Computed values

CsMg₂P₃Zn₂ in P4̄m2, #115 by DFT (r2SCAN) -> in-plane (ab) hole effective mass 1.7 m0, c-axis hole effective mass 0.93 m0
CsFeIO₆ in P312, #149 by DFT (r2SCAN) -> ΔH_f -1.00 eV per atom
TiCuAl4 in I4/mmm by PET-MAD-S 1.6 (machine-learned potential) -> lowest zone-center optical phonon frequency (negative if imaginary) 41.63 1/cm
AlAsGa₃Sb₃ in Cm, #8 by DFT-PBEsol -> bulk modulus 56 GPa
CGeSiSn (0 1 0) surface in Pmm2, #25, 13.2 Å thick by DFT-PBEsol -> work function φ 4.23 eV
As₂NbP₂Ta₃ in Cm, #8 by PET-MAD-S 1.6 (machine-learned potential) -> ΔH_f -0.86 eV per atom
H₆LaMgNa in P3, #143 by DFT (r2SCAN) -> magnetization M 0.00 Bohr magnetons per atom
Mn₂O₇Ta₂ in C2/m, #12 by r²SCAN+U -> centroid of the Mn-projected phonon DOS 182 1/cm, centroid of the Ta-projected phonon DOS 189 1/cm, centroid of the O-projected phonon DOS 429 1/cm
AuCu₂Rh in P4/mmm, #123, neutral gold vacancy, supercell size: 32 atoms by SG4 -> electronic density of states near the Fermi level (within about 0.4 eV) 1.006 states/eV per atom
Au₃NiSc₄ in P4/mmm, #123 by DFT (r2SCAN) -> width of the hyperbolic frequency range 0.00 eV, mean imaginary part of the interband dielectric function from 800 to 2500 nm 12
O₃₃Ru₁₀Sr₁₁ in P1̄, #2 by DFT (r2SCAN) -> average volume per atom 12.4 Å3/atom
O₆ScV₂ in Cm, #8 by r²SCAN+U -> effective density of states in the valence band at 300 K 9.7e+20 cm⁻³, splitting between the top valence band and the next same-spin band 2.30 eV, energy offset to the valence-band maximum of the other spin channel 2.15 eV